First-principles data

Crystal  Space group  System  Method  Result
BaRh2Sn  P63/mmc  -3% biaxial strain in the (10-10) plane  PBEsol+DMFT  calculated bandgap 0.00 eV
C4H5F2NO2  P21/c  -  r2SCAN+rVV10  elastic modulus c44 8.3 GPa; elastic modulus c55 7.4 GPa; elastic modulus c66 10.8 GPa; elastic modulus c15 -0.8 GPa; elastic modulus c25 2.4 GPa; elastic modulus c35 -0.8 GPa